DFT results

Zn5Ir6Al in Immm / r2SCAN+D3(BJ)-ATM / unit cell volume: 322.1 Å³ / number of formula units Z: 2 / volume per atom: 13.42 Å³